DFT results

PBEsol+SOC run on H4Pb2CuO4I2 in P4mm (remark: another spin order may be lower) finished: total spin moment = 1.00 μB per formula unit
r²SCAN run on La6Co2Zn in Immm finished: total spin moment = 0.00 μB per formula unit
r²SCAN run on Pd3Co4Ru intermetallic in Cm, No. 8 (remark: another spin order may be lower) finished: total spin moment = 10.58 μB per formula unit
GGA-PBEsol run on Fe4Sb5O13 in P-1 (remark: not the ground state) finished: total spin moment = 18.99 μB per formula unit
r2SCAN+rVV10 run on NbSI in F-43m, No. 216 (remark: the magnetic order is undecided) finished: total spin moment = 0.50 μB per formula unit
r2SCAN+rVV10 run on IrSiS in P2_1/c, No. 14 finished: total spin moment = 0.00 μB per formula unit
r²SCAN run on zirconium copper sulfide Zr3CuS in Cmcm, No. 63 finished: total spin moment = 0.00 μB per formula unit
r2SCAN+U run on Eu2Cu(SO4)2(TeO3)2 in P-1, No. 2 finished: total spin moment = 13.00 μB per formula unit
rVV10 run on InSnCrF6 in P3 (remark: another spin order may be lower) finished: total spin moment = 3.00 μB per formula unit
rev-vdW-DF2 run on alpha-tetrafluoromethane in C2/c, No. 15 finished: total spin moment = 0.00 μB per formula unit
optB86b-vdW run on Fe5Co2MnPtNi in Pm, No. 6 (remark: another spin order may be lower) finished: total spin moment = 19.28 μB per formula unit
r2SCAN+U run on FeGaIrO6 in Cmmm finished: total spin moment = 3.00 μB per formula unit
PBEsol+SOC run on RhCo3Zn4 intermetallic in P4/mmm, No. 123 (remark: another spin order may be lower) finished: total spin moment = 2.27 μB per formula unit
r²SCAN run on W17O47 in P2/m (remark: the magnetic order is undecided) finished: total spin moment = 0.00 μB per formula unit
r²SCAN run on FeRh4AgGa2 intermetallic in P4/mmm, No. 123 finished: total spin moment = 4.89 μB per formula unit
r²SCAN run on Zr8NbSi7O32 in I-4 finished: total spin moment = 0.00 μB per formula unit
r²SCAN run on Zr6SiSb2 in Immm, No. 71 finished: total spin moment = 0.00 μB per formula unit
r²SCAN run on Li2InAlTe4 in I-4 finished: total spin moment = 0.00 μB per formula unit
r²SCAN run on indium aluminum phosphide InAlP2 in I-42d, No. 122 finished: total spin moment = 0.00 μB per formula unit
DFT-LDA run on VSn2S4Se2 in C2/m (remark: another spin order may be lower) finished: total spin moment = 0.97 μB per formula unit
r2SCAN+rVV10 run on LaPt2Ga4 intermetallic in I4/mmm, No. 139 finished: total spin moment = 0.00 μB per formula unit
r²SCAN run on palladium thallium arsenide Pd5TlAs in P4/mmm, No. 123 finished: total spin moment = 0.00 μB per formula unit
r2SCAN+rVV10 run on Mg2Be6Te3Se5 in Pm finished: total spin moment = 0.00 μB per formula unit
r2SCAN+rVV10 run on SrBeSi in P63/mmc finished: total spin moment = 0.00 μB per formula unit